trigonal LiMo3O8Y [P3m1, no. 156]; r2SCAN+U; unit cell volume 160.0 Å³; number of atoms in the cell 13
orthorhombic CdIn2S3Se [Imm2, no. 44]; r²SCAN; unit cell volume (Z = 4) 674.2 Å³
double perovskite Ba2NiMoO6 [Fm-3m]; r2SCAN+U; unit cell volume (40 atoms) 525.2 Å³
tetragonal CoNi2Y3 [P4/mmm, no. 123]; r²SCAN; unit cell volume 115.9 Å³; number of atoms in the cell 6
orthorhombic NbSi4Zr [Amm2, no. 38]; SevenNet-0 (machine-learned potential); unit cell volume (Z = 2) 192.9 Å³; volume per atom 16.08 Å³
tetragonal Ag2CuNTe4 [P-42_1m, no. 113]; PET-MAD-S 1.6 (machine-learned potential); unit cell volume 408.9 Å³; number of atoms in the cell 16
triclinic Ba5Bi7O18 [P1, no. 1]; r²SCAN; unit cell volume (Z = 2) 1015 Å³
orthorhombic GaH2K [Cmcm, no. 63]; r²SCAN; unit cell volume (Z = 4) 287.7 Å³
Ti2SiGe [Pmmm]; PET-OMat-S (machine-learned potential); unit cell volume 61.86 Å³; number of atoms in the cell 4
tetragonal AlAs4Ga2In [I-42m, no. 121]; LDA; unit cell volume 375.7 Å³; number of formula units Z 2; volume per atom 23.48 Å³
rhombohedral Au4Ni3Pt [R-3m, no. 166]; MACE-MPA-0 (machine-learned potential); unit cell volume (hexagonal axes) 367.3 Å³; number of formula units Z 3; volume per atom 15.31 Å³
trigonal As2Ca2Ra [P-3m1, no. 164]; r²SCAN; unit cell volume 171.3 Å³; number of atoms in the cell 5; volume per atom 34.27 Å³
Sn2Ge2Te3Se [Cm]; GGA-PBE; unit cell volume (16 atoms) 484.2 Å³
NbPd2 [Immm]; WC; unit cell volume 92.10 Å³; number of atoms in the cell 6
Ga3Al2BAs6 [P3m1]; HSE; unit cell volume (Z = 1) 256.7 Å³
wurtzite zinc monoselenide; r2SCAN+D4; unit cell volume 89.99 Å³; number of formula units Z 2